Computed values

Q: What does DFT (r2SCAN) give for the (01-12) surface of CaBPO5 (space group P3121) (ending in BO2 over O)?
A: The outer atoms move out from slab middle (B) is -0.42 Å and the outer atoms move out from slab middle (O) is -0.31 Å.